First-principles data

## a-La₂₀Al₂₀O₆₀ (at.%), C-for-Al substitution
HSE06 hybrid DFT results
remark: this method missed its lab check; a learned potential made the glass; only 2 of 6 sites gave a value
σ[ε_vert(0→-1) − E_VBM] over sites: 0.04 eV

## CuAu-ordered GaInP₂
r2SCAN meta-GGA results
dE_g/dT due to thermal expansion at 300 K: -0.09 meV/K
zero-point lattice expansion (ZPLE) contribution to the band gap ZPR: -28 meV
thermal expansion contribution to the band gap renormalization at 300 K (including zero-point expansion): -41 meV

## InAgGeSe₄ (I4̄)
r²SCAN and r²SCAN+rVV10 results
largest linear electro-optic coefficient: 6.65 pm/V
largest product of the cubed refractive index and the Pockels coefficient: 126 pm/V
largest electro-optic n³r normalised to the permittivity along the field: 12.6 pm/V

## Bi₂O₂S (P3̄m1), -1% isotropic strain within the (0001) plane
DD-r²SCANH results
computed minimum direct band gap: 2.890 eV

## F (C2/m)
HSE06+D3 results
lowest Γ-point phonon frequency excluding acoustic modes (imaginary reported as negative): 51.78 cm⁻¹

## HfIr5Al4 (P4/mmm)
LDA (VWN) results
density of states within about 0.2 eV of the Fermi energy: 0.234 states/eV per atom

## cubic CaF₂(110) deposited on cubic SrN₂O₆(110)
r²SCAN+rVV10 results
ideal work of separation (W_sep): 0.51 J/m²
shortest interatomic distance across the interface: 2.28 angstrom
dipole-induced potential shift at the interface: -1.30 eV

## MnCa₂S₃ (Pnma)
r2SCAN meta-GGA results
energy above the convex hull: 90 meV per atom
atomization energy per atom: 4.63 eV atom⁻¹
D_calc: 2.96 g cm⁻³

## amorphous 51B₂O₃-40BaO-9Al₂O₃ (mol%)
r²SCAN+rVV10 results
remark: a learned potential made the glass
ε∞: 2.60
static relative permittivity: 7.54

## NbLiK₂O₄ (C2/m)
r2SCAN meta-GGA results
formation energy per atom: -2.46 eV atom⁻¹

## CuP₂Se (Pbca)
r²SCAN+rVV10 results
exfoliation energy normalised by in-plane area: 26.8 meV Å⁻²
E_exf per atom: 61 meV per atom
monolayer ionization energy: 5.49 eV
E_vac − E_CBM (monolayer): 4.25 eV

## Ti2Ge (P4/nmm), (100) surface, 11.0 Å film
HSE06 hybrid DFT results
E_vac − EF: 3.84 eV

## La12Co6Pb (Im-3)
r²SCAN+DMFT at 600 K with a fixed double counting, paramagnetic results
PM-state E_gap (DMFT): 0.0 eV
m*/m_band (DMFT): 1.18
DMFT Sommerfeld coefficient per mole of formula units: 19.5 mJ/(mol K²)
max. local √⟨m_z²⟩ (DMFT): 1.40 μ_B
largest screened local moment along one axis from paramagnetic DMFT: 0.12 μ_B

## Au₂ScLaO₆ (P2/m)
HSE06 hybrid DFT results
computed band-gap energy: 1.05 eV

## Zn₂Cu₈Mg (Immm)
r2SCAN meta-GGA results
main component Vzz of the EFG tensor at Mg: 0.88 ×10²¹ V/m²
asymmetry parameter of the electric field gradient at Mg: 0.24
magnitude of e²qQ/h at the Mg site: 4.22 MHz
highest-frequency Mg NQR line: 1.25 MHz
main component Vzz of the EFG tensor at Zn: -4.11 ×10²¹ V/m²
asymmetry parameter of the electric field gradient at Zn: 0.43

## AcLu3O6 (Cm)
HSE06 hybrid DFT results
vL (polycrystal): 4.530 km/s
isotropic aggregate VS: 2.157 km/s
elastic Debye temperature θD: 297.9 K

## Rh₂Ca₅ (C2/c)
r2SCAN meta-GGA results
Drude plasma energy ħΩ_p: 2.49 eV
RMS Fermi velocity: 3.66 ×10⁵ m/s
interconnect figure of merit ρλ: 30.7 ×10⁻¹⁶ Ω m²
minimum unscreened plasma frequency: 2.14 eV
maximum plasma frequency: 2.91 eV
best-axis ρλ: 23.3 ×10⁻¹⁶ Ω m²

## Al₂Be₃Rh₄Co₂ (I4/mmm)
r2SCAN meta-GGA results
formation energy per atom: -0.69 eV atom⁻¹

## La₄AsTe₃ (Cmmm)
r²SCAN+rVV10 results
DOS at EF with SOC: 0.51 per eV per atom

## hexagonal Mg(101̄1) deposited on tetragonal CrO₂(110)
r²SCAN+rVV10 results
ideal work of separation (W_sep): 4.50 J/m²
shortest interatomic distance across the interface: 1.97 angstrom
contact potential: -2.19 eV

## Ga₂TeSe₂ (I4₁md), native Se interstitial
HSE06 hybrid DFT results
ε(+/0) − Ev: 0.21 eV
Ec − ε(+/0): 2.31 eV
ε(0/2-) − Ev: 2.24 eV
Ec − ε(0/2-): 0.29 eV

## MgHg3Te4 (P-43m), Kr on Te's site
a hydrogen-like model (on r²SCAN+rVV10's band mass) results
remark: a hydrogen-like estimate
EC − ED (DD-RSH-CAM): 0.00 eV
min(ET − EV, EC − ET) for the deepest defect level in DD-RSH-CAM: 0.01 eV

## pseudobrookite-type Ti₂MgO₅, N-for-O substitution, 8f position, fractional coordinates 0, 0.31, 0.06, synthesis conditions most favouring the defect
r²SCAN with HSE06 band edges results
formation energy at the VBM for charge state +3: -2.52 eV
formation energy at the VBM for charge state +2: -0.82 eV
formation energy at the VBM for charge state 0: 2.67 eV
formation energy at the VBM for charge state -1: 4.49 eV

## Au₄AgCa₂Ge₃ (P4̄m2)
r2SCAN meta-GGA results
bare conduction-electron plasma energy Ep: 4.89 eV
minimum Drude plasma frequency over polarization directions: 4.31 eV
energy of the lowest plasmon mode: 12.29 eV
−ε′/ε″ (633 nm): 0.22
solar absorptance αs (opaque): 39 %
daylight transmittance of a 10 nm film: 34 %